Calculated properties

Q: What does PBEsol give for beta-Y₂Si₂O₇?
A: The cell volume V (Z = 2) is 285.1 Å³ and the volume per atom is 12.96 Å³.

Task: estimate the SevenNet-0 (machine-learned potential) result for PbP₆ (No. 2).
Answer: volume of the conventional unit cell 156.5 Å³ and number of formula units Z 1

Q: What does r²SCAN give for Sn2Pb5Si (Pmm2)?
A: The volume of the unit cell is 297.2 Å³ and the number of atoms in the cell is 8.

Q: What does r²SCAN give for In₇PAs₆ (No. 160)?
A: The unit cell volume (hexagonal axes, 42 atoms) is 1180 Å³.

Q: What does r²SCAN+rVV10 give for InScPt₂Te₅ (No. 140)?
A: The volume of the conventional unit cell is 923.8 Å³, the number of formula units Z is 4 and the volume per atom is 25.66 Å³.

Q: What does MACE-MPA-0 (machine-learned potential) give for Al₅Rh (No. 123)?
A: The cell volume V (Z = 1) is 93.59 Å³.

Task: estimate the r²SCAN result for Al₉Ni₃Dy (No. 155).
Answer: volume of the unit cell (hexagonal axes, Z = 6) 1237 Å³

Q: What does r²SCAN give for Ga₂PtBa₈ (No. 12)?
A: The cell volume V (Z = 2) is 919.8 Å³ and the volume per atom is 41.81 Å³.